DFT results

[DFT (r2SCAN)] YCo4Si6 (I-42m): Y 4d partial density of states at the Fermi level per eV per Y atom = 0.29, Co 3d partial density of states at the Fermi level per eV per Co atom = 0.68, Si 3p partial density of states at the Fermi level per eV per Si atom = 0.24
[DFT (r2SCAN)] monoclinic Ba2BiTaO6: band-gap shift per unit pressure = -26.8 meV/GPa, computed band gap volume deformation potential = 3.63 eV, computed volume deformation potential of the minimum direct band gap = 3.61 eV, bulk modulus = 136 GPa
[DFT (r2SCAN)] Ba2FeIr3O12 (R-3m): number of 2p electrons per oxygen atom in filled states = 4.9, normalized first moment of the occupied O 2p projected density of states about EF = -3.88 eV
[DFT (r2SCAN)] hcp europium: bare intraband plasma frequency ħω_p = 1.66 eV, minimum unscreened plasma energy over polarizations = 1.25 eV, lowest plasmon frequency = 4.85 eV, width of the transparent window on the high-energy side of the plasmon = 0.00 eV, plasmonic FOM (−Re ε/Im ε) at 633 nm = 0.12, solar absorptance of an opaque sample = 49 %
[DFT (r2SCAN)] tetragonal Ba4SbBiO (I4mm): V/N = 37.4 Å³/atom
[r²SCAN+SOC] W4MoC5 (Amm2): enthalpy of formation = -0.21 eV/atom
[DFT (r2SCAN)] cubic TiFePtAl (F-43m): ratio of absorption cross-section to particle volume for a small sphere suspended in water at wavelengths of 400 to 700 nm = 10 μm²/μm³, ratio of absorption cross-section to particle volume for a small sphere suspended in water at wavelengths of 700 to 1350 nm = 4.9 μm²/μm³
[r²SCAN+rVV10] orthorhombic Sr5Cd2Sb5F (Cmcm), (1 0 0) facet, Sr5Cd2Sb5F-terminated, with Sr5Cd2Sb5F beneath: E_vac − EF = 3.47 eV
[DFT (r2SCAN)] cubic FeAl2 (Fd-3m): first-neighbor distance r(Fe–Al) = 2.43 Å
[HSE06+D3] Ag (metallic silver): B0 = 116 GPa [experimental value: bulk modulus = 100 GPa (fcc, commercial purity)]
[r²SCAN+U+rVV10] monoclinic MnFeBr4 (C2/m): V/N = 26.2 Å³/atom
[r²SCAN+rVV10] monoclinic Rb2CaCd2S4 (C2/m): number of 4p electrons per rubidium atom in filled states = 6.0, centroid of the occupied Rb 4p PDOS (E_VBM = 0) = -10.43 eV, number of 4d electrons per cadmium atom in filled states = 10, centroid of the occupied Cd 4d PDOS (E_VBM = 0) = -7.93 eV, number of 3p electrons per sulfur atom in filled states = 5.3, centroid of the occupied S 3p PDOS (E_VBM = 0) = -1.62 eV
[DFT (r2SCAN)] orthorhombic SrAu3 (Pmmm): CIELAB lightness = 76, a* = 0.00, CIELAB b* = 1, C*ab = 1
[DFT (r2SCAN)] monoclinic MgPtGa6 (C2/m): mean Bader charge on magnesium atoms = 1.58 e, mean Bader charge on platinum atoms = -1.61 e, mean Bader charge on gallium atoms = 0.01 e
[DFT (r2SCAN)] CsMg3CdSb3 (Pmm2): V/N = 32.4 Å³/atom
[HSE06 + SOC] tetragonal Cu2GaBSe4 (I-4), hole-type charge carriers: Seebeck coefficient S at T = 300 K and doping concentration 1e+18 cm⁻³ = 479 uV/K, Seebeck coefficient S at T = 300 K and doping concentration 1e+19 cm⁻³ = 289 uV/K, Seebeck coefficient S at T = 300 K and doping concentration 1e+20 cm⁻³ = 139 uV/K, Seebeck coefficient S at T = 300 K and doping concentration 1e+21 cm⁻³ = 55 uV/K
[DFT (r2SCAN)] hexagonal K3LiOs2O9 (P63/mmc): mean-field ordering temperature = 501 K, Curie-Weiss temperature θCW = 501 K, magnon bandwidth = 552 meV
[DFT (r2SCAN)] Ti0.3333O0.6667 glass, Au at an interstitial site (Au_i), site average, EF = Ev, relative to fcc Au metal (remark: the same calculation in HSE06 failed its lab check; a learned potential made the glass): formation energy E^f[X^q] at q = +3 = -2.48 eV, formation energy E^f[X^q] at q = +2 = -1.10 eV, formation energy E^f[X^q] at q = +1 = -0.06 eV, formation energy E^f[X^q] at q = 0 = 2.77 eV, formation energy E^f[X^q] at q = -1 = 5.55 eV
[hybrid DFT (HSE06)] B-ditantalum pentoxide, -1.5% (001) biaxial strain, out-of-plane dimension fixed: computed electronic band gap = 4.83 eV [experimental value: unstrained Ta2O5 (phase not stated): band gap = 4.0 eV]
[DFT (r2SCAN)] triclinic Nb2V5W2 (P-1): average Bader volume per Nb atom = 16.9 Å3, average Bader volume per V atom = 12.6 Å3, average Bader volume per W atom = 19.2 Å3
[DFT (r2SCAN)] Zr2Ti2C3 (C2/m): shear elastic modulus = 140 GPa, modulus of elasticity in tension = 336 GPa, Poisson coefficient = 0.20, mass per unit volume = 5.56 g cm⁻³, bulk modulus = 185 GPa, universal elastic anisotropy index = 0.12
[SevenNet-0 (machine-learned potential)] orthorhombic CuBiZrS4 (Imma): lowest zone-center optical phonon frequency (negative if imaginary) = 33.40 cm-1
[DFT (r2SCAN)] rhombohedral Sc2Ru3Zn (R-3m): magnetic Curie temperature = 408 K, mean-field ordering temperature = 613 K, Curie-Weiss temperature θCW = 613 K, magnon bandwidth = 917 meV
[DFT (r2SCAN)] monoclinic SrTaO2N (strontium tantalum oxynitride) (Cc): V/N = 13.2 Å³/atom
[DFT (r2SCAN)] cubic ScRuAl3 (Pm-3m): real permittivity ε′ at 633 nm = 1.8, optical dielectric constant (imaginary part, 633 nm) = 22
[PBE+U] Eu3Fe5O12 (Ia-3d): second-order elastic constant C33 = 222 GPa, second-order elastic constant C44 = 61.3 GPa, second-order elastic constant C66 = 61.3 GPa [experimental value: C44 = 76.2 GPa (garnet)]
[DFT (r2SCAN)] orthorhombic Na2Ga2SiS6 (Fdd2): V/N = 23.2 Å³/atom
[r²SCAN+rVV10 shifted to the HSE06 gap] Rb2BiScTe4 (P2/m): computed offset of the absorption onset above the band gap = 0.04 eV, direct-transition absorption onset at α = 10 × 10⁴ cm⁻¹ = 2.30 eV, direct contribution to the absorption coefficient at 589 nm = 0.00 per μm, ideal solar cell efficiency η (thickness L = 0.5 μm, direct absorption) = 18.9 %
[r²SCAN+rVV10] tetragonal InBi (indium monobismuthide) (P4/nmm), neutral Bi monovacancy (V_Bi), Bi-rich conditions: energy of formation with atoms fixed at their unrelaxed positions = 1.31 eV
[r²SCAN+rVV10] amorphous Hf52La48 oxide (remark: a learned potential made the glass): mass density ρm = 7.703 g cm⁻³, modulus of elasticity in tension = 98.733 GPa, average cation coordination = 6.527, mean bond length = 2.307 Å, formation energy E_f = -3.755 eV/atom
[DFT (r2SCAN)] GaAlBN3 (Imm2): harmonic mean of the directional hole effective masses = 0.633 mₑ
[DFT (r2SCAN)] Ca2Au9Sn (R-3m), 119Sn Mössbauer spectrum: Sn IS vs. CaSnO3 or SnO2 = 3.21 mm/s, Mössbauer quadrupole splitting of tin = 0.84 mm/s, Vzz(Sn) = -10.1 ×10²¹ V/m², electric field gradient asymmetry η at the tin nucleus = 0.00